Calculated properties

* Y2FeCrO6 (P21/c): r2SCAN+U shifted to the HSE06 gap refractive index at 589 nm (nearly perpendicular to the ab plane) 2.19, refractive index at 589 nm (at 3° from a) 2.23, refractive index at 589 nm (along b) 2.25
* Cs₂Rb₂ZnP₂ (R3̄m): r2SCAN+rVV10 shifted to the HSE06 gap refractive index at 589 nm (across c) 2.43, refractive index at 589 nm (along c) 3.06
* Li₂MnRuO₆ (C2): r2SCAN+U shifted to the HSE06 gap refractive index at 589 nm (nearly perpendicular to the bc plane) 1.99, refractive index at 589 nm (along b) 2.95, refractive index at 589 nm (at 6° from c) 2.66
* CsGdTe₂ (P6₃/mmc): r2SCAN+rVV10 shifted to the HSE06 gap refractive index at 589 nm (across c) 2.92, refractive index at 589 nm (along c) 2.66
* (NH4)2Ni(H2P2O7)2·2H2O (P-1): r2SCAN+U+rVV10 shifted to the HSE06 gap refractive index at 589 nm (at 40° from a) 1.54, refractive index at 589 nm (at 45° from b) 1.56, refractive index at 589 nm (at 19° from c) 1.59
* C₁₁H₉AuCl₃N (P1̄): r2SCAN+rVV10 shifted to the HSE06 gap refractive index at 589 nm (at 57° from b) 1.84, refractive index at 589 nm (nearly perpendicular to the bc plane) 2.08, refractive index at 589 nm (at 33° from c) 2.11
* Ce₂NCl₃ (Ibam): r2SCAN+U shifted to the HSE06 gap refractive index at 589 nm (along a) 1.98, refractive index at 589 nm (along b) 1.98, refractive index at 589 nm (along c) 2.02
* Ac₂GeI₂ (R3̄m): r2SCAN+rVV10 shifted to the HSE06 gap refractive index at 589 nm (across c) 2.08, refractive index at 589 nm (along c) 3.00
* Rb₂AgRhBr₆ (P3̄m1): r2SCAN+rVV10 shifted to the HSE06 gap refractive index at 589 nm (across c) 2.16, refractive index at 589 nm (along c) 2.13
* NaCdGaF6 (P-31c): r2SCAN shifted to the HSE06 gap refractive index at 589 nm (across c) 1.47, refractive index at 589 nm (along c) 1.46
* Yb(NO₃)₃ (P2₁/c): r2SCAN+rVV10 shifted to the HSE06 gap refractive index at 589 nm (along b) 1.63, refractive index at 589 nm (at 43° from c) 1.66, refractive index at 589 nm (at 46° from a) 1.77
* AgTi2(AsO4)3 (R-3c): r2SCAN shifted to the HSE06 gap refractive index at 589 nm (across c) 1.92, refractive index at 589 nm (along c) 1.97
* K₅PdAuO₂ (P4/mmm): r2SCAN+rVV10 shifted to the HSE06 gap refractive index at 589 nm (across c) 2.20, refractive index at 589 nm (along c) 2.11
* Rb₂AsI₅ (I4mm): r2SCAN+rVV10 shifted to the HSE06 gap refractive index at 589 nm (across c) 2.60, refractive index at 589 nm (along c) 2.09
* Rb₃NaTh₃S₈ (R3̄m): r2SCAN+rVV10 shifted to the HSE06 gap refractive index at 589 nm (across c) 2.29, refractive index at 589 nm (along c) 2.11
* NiMn₂O₆ (C2/m): r2SCAN+U+rVV10 shifted to the HSE06 gap refractive index at 589 nm (perpendicular to the ab plane) 2.39, refractive index at 589 nm (along a) 3.07, refractive index at 589 nm (along b) 3.07